Calculated properties

* Ca5Bi3O12 (P-62m, No. 189), (10-10) face, terminated by O over O and CaBi: r2SCAN tensile surface stress averaged over directions 0.7 N/m
* AgCuCdGeSe4 (I-4, No. 82), H_{i}: HSE06 transition level above valence band (+1/0) 0.81 eV, transition level below conduction band (+1/0) 0.00 eV
* LaAg3Ga2 (Cmmm, No. 65): r2SCAN volume 20.1 Å³ per atom
* Cd3Hg3S4Se2 (P3m1, No. 156), neutral Va_{Cd} (next to 3 S and 1 Se), 36-site supercell, all Δμ = 0 relative to the elemental phases: LDA (remark: doubtful: it includes the strain energy of another functional's geometry) formation energy 4.07 eV
* K3Zn2O4 (C2/c, No. 15): r2SCAN volume 16.1 Å³ per atom
* Fe7Ni3 (C2/m, No. 12): GAM net magnetic moment 2.11 μB per atom [measured: Fe0.7Ni0.3 (alloy, fcc, Fm-3m): saturation moment per atom 1.16 μB (powder, 5 K, 5 μm single-crystal particles, magnetization curve extrapolation)]
* C12H21BrO3 (P-1): r2SCAN+rVV10 hole mass (at 6° from b) 9.5 m_e, hole mass (at 17° from a) 31 m_e, hole mass (at 7° from the normal to the ab plane) 46 m_e
* GdSi2 on a Si(100) substrate, with interfacial Zr: r2SCAN interface energy 0.44 J/m²
* TaNi2(001) (I4/mmm) on a CrO2(100) (P4_2/mnm) substrate: r2SCAN+rVV10 work of separation 2.83 J/m², shortest distance across 1.86 Å, contact potential -1.27 eV
* CuC3N3H4Br (P-1): HSE06 calculated band gap 3.88 eV
* antiperovskite La3AlC: r2SCAN states at the Fermi level per eV per atom of its element (La 5d) 0.46, states at the Fermi level per eV per atom of its element (La 4f) 0.089, states at the Fermi level per eV per atom of its element (Al 3p) 0.70, states at the Fermi level per eV per atom of its element (C 2p) 0.57
* BiGaIr2S6 (P2_1/m, No. 11), N_{S}, Wyckoff site 2e at 0.05, 0.25, 0.8, growth conditions giving the lowest defect formation energy: r2SCAN with HSE06 band edges formation energy with Fermi level in mid gap 2.40 eV